First-principles data

[rev-vdW-DF2] (NO2)H3F4 (space group R3): volume of the conventional unit cell (hexagonal axes, Z = 3) = 392.1 Å³
[r2SCAN] Li9Ti20N30 (space group C2): unit cell volume = 1119 Å³, number of formula units Z = 2
[PBE] La2CrO6 (space group Fm-3m): conventional cell volume = 442.4 Å³, number of atoms in the cell = 36, volume per atom = 12.29 Å³
[PBEsol] Hf4MoGa (space group P4/mcc): cell volume V = 233.6 Å³, number of atoms in the cell = 12
[HSEsol] NaAlTe2 (space group Pna2_1): conventional cell volume (16 atoms) = 537.9 Å³, volume per atom = 33.62 Å³
[r2SCAN] Mo3O6(BO3)2 (space group P31m): unit cell volume = 248.2 Å³, number of formula units Z = 1
[PBE] cubic perovskite RbMnF3 (remark: not the ground state): cell volume V (Z = 1) = 79.46 Å³
[r2SCAN] MnFeSi4 (space group Cmce): unit cell volume (Z = 8) = 603.4 Å³
[r²SCAN+rVV10] GeBi4S7 (space group Cm): unit-cell volume (Z = 2) = 594.7 Å³
[r²SCAN+D3(BJ)] Sr4CaO5 (space group I4/m): unit-cell volume = 326.1 Å³, number of formula units Z = 2
[PBEsol+D3(BJ)] AlB2P3 (space group P3m1): unit cell volume = 85.00 Å³, number of formula units Z = 1
[MACE-MPA-0 (machine-learned potential)] Zn3SSe2 (space group I-4m2): cell volume (12 atoms) = 270.3 Å³
[PET-OMAD-S (machine-learned potential)] TaAl (space group C2/m): cell volume V (8 atoms) = 132.1 Å³
[HSE06] Sr2LuTaN4 (space group P2/c): unit cell volume (Z = 2) = 231.2 Å³
[HSE06] MnAlSi (space group I4mm): cell volume (Z = 2) = 70.43 Å³
[r2SCAN] SrGa2S4 (space group Cccm): conventional cell volume = 668.6 Å³, number of atoms in the cell = 28
[PBEsol] ordered In0.5Al0.5N (space group R-3m): cell volume V (hexagonal axes) = 250.2 Å³, number of atoms in the cell = 24
[r2SCAN] MoAs2 (space group P-6m2): volume of the unit cell (3 atoms) = 57.08 Å³, volume per atom = 19.03 Å³
[optB88-vdW] chalcopyrite AuInTe2: unit cell volume (16 atoms) = 560.3 Å³, volume per atom = 35.02 Å³
[HISS] MgGa5 (space group R32): unit-cell volume (hexagonal axes) = 331.7 Å³, number of atoms in the cell = 18, volume per atom = 18.43 Å³
[r2SCAN] NbVS5 (space group Pmn2_1) (remark: doubtful: it relaxed to a cell whose proportions differ from the given one's by over 8%): unit cell volume = 384.2 Å³, number of formula units Z = 2
[LDA] Pb2HfTiO6 (space group I4mm): conventional cell volume = 254.7 Å³, number of formula units Z = 2
[r2SCAN] RbTaP2O8 (space group C2/m): volume of the conventional unit cell = 378.7 Å³, number of formula units Z = 2, volume per atom = 15.78 Å³
[r²SCAN+rVV10] Cs2Pd3S4 (space group Fmmm): unit cell volume = 933.1 Å³, number of formula units Z = 4, volume per atom = 25.92 Å³
[r2SCAN] HfW2N (space group P4/nmm): cell volume (Z = 2) = 111.1 Å³
[SevenNet-l3i5 (machine-learned potential)] Ca5MgS6 (space group C2/m): unit cell volume (Z = 2) = 539.4 Å³, volume per atom = 22.48 Å³
[r2SCAN] Sc2Mn3Ni (space group C2/m): unit cell volume (Z = 2) = 191.6 Å³
[GFN1-xTB (tight binding)] Pb3GeSe4 (space group R-3m): cell volume (hexagonal axes, Z = 3) = 581.2 Å³, volume per atom = 24.21 Å³
[N12] La2OsFeSi4 (space group Amm2): unit cell volume = 283.4 Å³, number of formula units Z = 2
[r²SCAN+D4] BiAlBr6 (space group C2/m): conventional cell volume = 1134 Å³, number of formula units Z = 4
[r²SCAN+rVV10] Zr3Ni4Si2 (space group P-62m): unit-cell volume = 131.5 Å³, number of atoms in the cell = 9
[rigid-ion Morse (force field)] GeSi3O8 (space group Pmmm): unit-cell volume = 103.4 Å³, number of formula units Z = 1